DFT results

Within r²SCAN, Co1 Mn1 Si1 Ti1 (F-43m, No. 216) (absolute temperature 300 K) is found to have a 50% thermal conductivity accumulation frequency at 100 nm grain size of 207 cm^-1 and a 90% thermal conductivity accumulation frequency at 100 nm grain size of 309 cm^-1.
Cl14 Cs1 V1 (C2, No. 5) was studied in r2SCAN+rVV10 shifted to the HSE06 gap, where its zero-frequency electronic refractive index equals 2.38, its electronic contribution to the dielectric constant equals 5.65, its 589 nm refractive index equals 1.51, its zero-frequency electronic birefringence Δn(0) equals 1.352, its optical birefringence at 589 nm equals 1.416 and its photon energy hν at the 1 per micron onset of direct absorption equals 1.00 eV.
Ag2 S2 Sr1 (P-3m1, No. 164) was studied in r²SCAN, where its vibrational Helmholtz free energy at 50 K equals 24 meV per atom, its vibrational Helmholtz free energy at 100 K equals 17 meV per atom, its vibrational Helmholtz free energy at 200 K equals -9 meV per atom, its vibrational Helmholtz free energy at 298 K equals -47 meV per atom, its vibrational Helmholtz free energy at 600 K equals -205 meV per atom and its vibrational Helmholtz free energy at 1000 K equals -475 meV per atom.
Within r2SCAN + spin-orbit coupling, Fe5 Ga1 Ti6 (Immm, No. 71) is found to have a magnetization due to electron spin of 0.15 T.
Within vdW-DF2, Ga1 Ir1 Ru1 Ti1 (P3m1, No. 156) (3:3 superlattice) is found to have a D(E) averaged from about 0.4 eV below to about 0.4 eV above E<sub>F</sub> of 0.389 states/eV per atom.
Within r²SCAN, Ac2 Ag1 Au3 (Pmm2, No. 25) is found to have an electric field gradient V<sub>zz</sub> at Ag of 13.6 ×10²¹ V/m² and an electric field gradient asymmetry η at the silver nucleus of 0.04.
La4IrIn2 (C2/m) was studied in r²SCAN, where its worst-axis ρ<sub>0λ</sub> equals 27.1 ×10⁻¹⁶ Ω m².
Within r²SCAN, Ni2RhPt5 (Pbam) is found to have a V/N of 14.1 A^3/atom.
ordered K<sub>1.5</sub>Na<sub>0.5</sub>FeO<sub>4</sub> (C2/c, No. 15) was studied in r²SCAN, where its mass density equals 2.91 g/cm^3, its ΔE vs. competing phases equals -8 meV per atom and its energy of cohesion equals 4.10 eV/atom.
ordered K<sub>0.5</sub>Na<sub>1.5</sub>ZrSe<sub>3</sub> (C2/m, No. 12) was studied in r2SCAN+rVV10, where its nearest-neighbour bond length d(Zr–Se) equals 2.69 Å, its nearest-neighbour bond length d(Na–Se) equals 2.80 Å and its nearest-neighbour bond length d(K–Se) equals 3.10 Å.
Within r²SCAN, Bi6 O20 P4 Pb1 (P-1, No. 2) is found to have an electron effective mass of 1.30 m_e.
The 119Sn Mössbauer spectrum of Fe1 La1 Sn1 (P4/nmm, No. 129) was studied in r²SCAN, where its Sn IS vs. CaSnO<sub>3</sub> or SnO<sub>2</sub> equals 1.72 mm/s, its Mössbauer quadrupole splitting of tin equals 0.18 mm/s, its electric field gradient V<sub>zz</sub> at Sn equals -2.12 ×10²¹ V/m² and its electric field gradient asymmetry η at the tin nucleus equals 0.29.
Within HSE, Cd3BeS2Se2 (R3m) is found to have a theoretical direct gap E<sub>g</sub>,dir of 1.930 eV.
a film of cubic InAs (110) on TiO<sub>2</sub> (110) [P4<sub>2</sub>/mnm] was studied in r2SCAN+rVV10, where its ideal work of separation (W<sub>sep</sub>) equals 0.24 J/m2, its minimum interfacial distance equals 1.80 Å and its interface dipole (ID) equals -1.05 eV.
Mg on Na's site in O3-NaRhO2 (R-3m) was studied in r2SCAN with HSE06 band edges (remark: further charges may be stable), where its zero-phonon energy for hole capture at a centre of charge 0 equals 2.67 eV, its Franck–Condon shift for hole capture at charge 0 equals 0.73 eV, its avg. phonon energy (h⁺ capture at q = 0) equals 55 meV, its S (Huang–Rhys, lower bound) for h⁺ capture at q = 0 equals 13.3, its ΔE<sub>b</sub> (classical, nonradiative hole capture, q = 0) equals 1.27 eV and its emission peak energy for radiative hole capture in charge state 0 equals 1.93 eV.
Within r²SCAN, Br1 Cl3 K2 O2 Os1 (Fmm2, No. 42) is found to have a V/N of 24.6 A^3/atom.
Ba1 Ga2 Ni2 (P2<sub>1</sub>/c, No. 14) was studied in r²SCAN, where its number of electrons in occupied 5p states per Ba atom equals 5.9, its Ba 5p-band center vs. E<sub>F</sub> (occupied states) equals -13.51 eV, its number of electrons in occupied 3d states per Ni atom equals 8.9, its Ni 3d-band center vs. E<sub>F</sub> (occupied states) equals -1.83 eV, its number of electrons in occupied 4s states per Ga atom equals 1.4 and its Ga 4s-band center vs. E<sub>F</sub> (occupied states) equals -6.43 eV.
Within mBEEF, ScNbN2 (P63/mmc) (remark: doubtful: the gap is so narrow that the bands may be crossed or inverted) is found to have a theoretical direct gap E<sub>g</sub>,dir of 0.117 eV.
O8 P2 Ru1 Sr1 (C2/m, No. 12) was studied in HSE, where its theoretical bandgap energy equals 2.38 eV.
V<sub>F</sub> in silver hexafluorotitanate (P4<sub>2</sub>/mnm, No. 136) (crystallographic site 4f, (x, y, z) = (0.25, 0.25, 0)) was studied in r2SCAN with HSE06 band edges, where its zero-phonon energy for hole capture at a centre of charge 0 equals 3.02 eV, its Franck–Condon shift for hole capture at charge 0 equals 1.46 eV, its avg. phonon energy (h⁺ capture at q = 0) equals 36 meV, its ΔE<sub>b</sub> (classical, nonradiative hole capture, q = 0) equals 0.42 eV, its emission peak energy for radiative hole capture in charge state 0 equals 1.56 eV and its emission bandwidth at 300 K for hole capture by a center of charge 0 equals 0.70 eV.
Within HSE, Fe on Zn's site in HgZn3Se4 (Pmn21) (site 2a at 0 0.83 0.49) is found to have a (+1/0) charge transition level above the VBM of 0.28 eV and a (+1/0) charge transition level below the CBM of 1.41 eV.
A two-dimensional crystal of S5 Se1 Ta2 W1 (Cm, No. 8) (1L) was studied in HSE06+D3(BJ) (remark: doubtful: it includes the strain energy of another functional's geometry), where its E<sub>f</sub> equals -0.95 eV/atom.
As1 F5 Fr2 O1 (I4mm, No. 107) (under an applied pressure of 4.5 GPa) was studied in HSE, where its theoretical bandgap energy equals 5.22 eV.
ordered Ba<sub>0.5</sub>Ca<sub>0.5</sub>Ag<sub>2</sub> (P6/mmm, No. 191) was studied in r2SCAN, from the Fermi surface, where its directionally averaged Drude plasma energy equals 4.18 eV.